GGA-PBEsol predicts that ordered Ta0.5Nb0.5N (P-3m1, No. 164) has a cell volume V (4 atoms) of 42.39 Å³ and a volume per atom of 10.60 Å³.
PET-OMat-S (machine-learned potential) predicts that AgAu2Pd3Sn6 (C2/m, No. 12) has a cell volume V (24 atoms) of 534.4 Å³.
mBEEF predicts that I4KLi2Na (I-42m, No. 121) has a cell volume V of 661.2 Å³ and a number of formula units Z of 2.
PET-OMat-S (machine-learned potential) gives AuNiF6 (P3) a cell volume V of 332.8 Å³ and a number of atoms in the cell of 24.
r2SCAN+rVV10 predicts that InLa3Te5 (Cmcm, No. 63) has a cell volume V (36 atoms) of 1378 Å³.
GGA-PBEsol gives Al3BN2P2 (P-4m2, No. 115) a cell volume V of 102.7 Å³ and a number of formula units Z of 1.
r2SCAN+rVV10 gives DyNd6Se8 (Fm-3m, No. 225) a cell volume V of 1654 Å³ and a number of atoms in the cell of 60.
DFT-LDA predicts that half-Heusler AsIrTi has a cell volume V of 198.3 Å³, a number of formula units Z of 4 and a volume per atom of 16.53 Å³.
GGA-PBE gives In2Ni3S2 shandite a cell volume V (hexagonal axes) of 348.7 Å³ and a number of formula units Z of 3.
r2SCAN+SOC predicts that TiPdGe (F-43m) has a cell volume V (Z = 4) of 207.1 Å³.
GGA-PBEsol predicts that AlGaInSb3 (P3m1, No. 156) has a cell volume V (Z = 2) of 369.9 Å³ and a volume per atom of 30.83 Å³.
r²SCAN predicts that GeNa2Pd (P6_3/mmc, No. 194) has a cell volume V (Z = 2) of 174.8 Å³ and a volume per atom of 21.85 Å³.
GGA-PBE predicts that CaCo2Ge2 (I4/mmm, No. 139) has a cell volume V (Z = 2) of 162.8 Å³ and a volume per atom of 16.28 Å³.
GGA-PBEsol gives C2MoSi (P3m1, No. 156) a cell volume V (8 atoms) of 91.26 Å³ and a volume per atom of 11.41 Å³.
r2SCAN+rVV10 gives rock-salt BaTe (Fm-3m) a cell volume V of 345.4 Å³ and a number of formula units Z of 4.
r²SCAN predicts that HfSn2Ti (P4/mmm, No. 123) has a cell volume V of 82.35 Å³, a number of formula units Z of 1 and a volume per atom of 20.59 Å³.
GGA-PBEsol predicts that LiSbSr (P4/nmm, No. 129) has a cell volume V (Z = 2) of 161.4 Å³.
PET-OMat-S (machine-learned potential) gives chalcopyrite silver gallium diselenide a cell volume V (Z = 4) of 412.7 Å³.
revPBE+D3(BJ) predicts that wurtzite CdTe (P63mc) has a cell volume V of 137.3 Å³, a number of atoms in the cell of 4 and a volume per atom of 34.32 Å³.
GGA-PBEsol gives K2Li2SnTe4 (Fmm2, No. 42) a cell volume V of 1104 Å³ and a number of atoms in the cell of 36.
r²SCAN predicts that C2CrN2W3 (P-6m2, No. 187) has a cell volume V of 78.80 Å³ and a number of formula units Z of 1.
HSE gives hexagonal cesium trichlorovanadate(II) (P6_3/mmc, No. 194) (remark: not the ground state) a cell volume V of 293.9 Å³ and a number of formula units Z of 2.
GGA-PBEsol gives As2Bi6SbSn3 (C2/m, No. 12) a cell volume V (Z = 2) of 699.1 Å³ and a volume per atom of 29.13 Å³.
rVV10 gives C4O6 (P2_1/c, No. 14) a cell volume V of 222.8 Å³ and a number of formula units Z of 2.